Calculated properties

Q: What does MACE-MPA-0 (machine-learned potential) give for Pd2Si3Zr in I4/mmm?
A: The unit cell volume (Z = 4) is 393.9 Å³.

Task: estimate the PBEsol result for orthorhombic perovskite NbO3Sr.
Answer: unit cell volume (Z = 4) 257.6 Å³

Task: estimate the r2SCAN+rVV10 result for C3H5N3O8 in Cmc21.
Answer: unit cell volume 739.0 Å³, number of atoms in the cell 76 and volume per atom 9.724 Å³

Q: What does r²SCAN give for CHfNSc in P4/mmm?
A: The unit cell volume (4 atoms) is 47.92 Å³.

Q: What does r²SCAN give for InPdSc in P-62m?
A: The unit cell volume (9 atoms) is 173.8 Å³ and the volume per atom is 19.31 Å³.

Task: estimate the r²SCAN result for Co2Hf3Si3 in Cmcm.
Answer: unit cell volume 480.3 Å³, number of atoms in the cell 32 and volume per atom 15.01 Å³

Q: What does PBEsol give for AlGaTe2 in Pnma?
A: The unit cell volume (16 atoms) is 451.8 Å³ and the volume per atom is 28.24 Å³.

Q: What does PET-OMAD-S (machine-learned potential) give for c-hafnia?
A: The unit cell volume is 127.0 Å³ and the number of formula units Z is 4.

Task: estimate the r²SCAN result for β-manganese pyrovanadate in C2/m.
Answer: unit cell volume (22 atoms) 272.6 Å³

Q: What does PBE give for lanthanum metaborate in C2?
A: The unit cell volume (20 atoms) is 240.7 Å³.

Q: What does PET-OMAD-S (machine-learned potential) give for Cd4MgS3SeTe in Pm?
A: The unit cell volume is 536.2 Å³ and the number of atoms in the cell is 20.

Task: estimate the LDA result for niobium iron antimonide half-Heusler.
Answer: unit cell volume (Z = 4) 199.9 Å³